When rhombohedral Ga3In2 in R-3m is calculated with r2SCAN, the L* is 96, the a* value is 0.00, the CIELAB b* is 0.00 and the C* is 0.00. We ran r2SCAN on cubic AlRuNiCr in F-43m and found that its L* is 77, its a* value is 1, its CIELAB b* is -2 and its C* is 2. We ran r2SCAN on cubic IrNbTa2 in Fm-3m and found that its L* is 84, its a* value is 3, its CIELAB b* is 3 and its C* is 4. We ran r2SCAN on orthorhombic Sn2Ni5La in Immm and found that its L* is 76, its a* value is 4, its CIELAB b* is 5 and its C* is 6. When tetragonal AlInAu2Pd2Ti2 in P-4m2 is calculated with r2SCAN, the L* is 71, the a* value is -1, the CIELAB b* is -4 and the C* is 4. When orthorhombic Sn3Rh in Cmce is calculated with r2SCAN, the L* is 82, the a* value is 0.00, the CIELAB b* is 1 and the C* is 1. We ran r2SCAN on orthorhombic Zn2Er in Imma and found that its L* is 78, its a* value is 1, its CIELAB b* is 11 and its C* is 11. We ran r2SCAN on Mg3Ag4Zn2In2 in P-3m1 and found that its L* is 88, its a* value is 0.00, its CIELAB b* is -4 and its C* is 4. We ran r²SCAN+rVV10 on cubic ZnSr3O in Pm-3m and found that its L* is 65, its a* value is 0.00, its CIELAB b* is 2 and its C* is 2. We ran r2SCAN on Y5ScAg6 in Cmmm and found that its L* is 70, its a* value is 9, its CIELAB b* is 8 and its C* is 12. We ran r2SCAN on tetragonal AuPt4Sr2As3 in P-4m2 and found that its L* is 77, its a* value is -5, its CIELAB b* is 6 and its C* is 8. We ran r2SCAN on ZrPtAu in Cmcm and found that its L* is 73, its a* value is -3, its CIELAB b* is -3 and its C* is 4. We ran r2SCAN on cubic Ca3GeN in Pm-3m and found that its L* is 46, its a* value is -5, its CIELAB b* is -17 and its C* is 18. When La2PtAuZn4 in Amm2 is calculated with r2SCAN, the L* is 79, the a* value is -3, the CIELAB b* is 3 and the C* is 4. When rhombohedral BiSnAu2 in R3m is calculated with r²SCAN+rVV10, the L* is 91, the a* value is 0.00, the CIELAB b* is 2 and the C* is 2. When CaBiO3 in R-3 is calculated with r2SCAN, the L* is 50, the a* value is -8, the CIELAB b* is 0.00 and the C* is 8.